Mg4Pt3AuAlGa (P1) by OFR2 → calculated E_gap 0.0 eV
LiYAuTl (F-43m) by HSE06 hybrid DFT → calculated E_gap 0.2 eV
Na2Hg(SO4)2 (C2/c) by HSE06 hybrid DFT → calculated E_gap 4.2 eV
C13H23BrO (P2_1) by r2SCAN+rVV10 → calculated E_gap 4.4 eV
SrCaAuBi (F-43m) by r2SCAN meta-GGA → calculated E_gap 0.5 eV
Pb2Zn3S5 (R3m), external pressure of 3 GPa by TASK → calculated E_gap 1.6 eV
K2Rh2SnO6 (C2/m) by HSE06 hybrid DFT → calculated E_gap 3.7 eV
TlBiPo2 (R-3m) by r2SCAN+rVV10 (remark: without spin-orbit coupling) → calculated E_gap 0.1 eV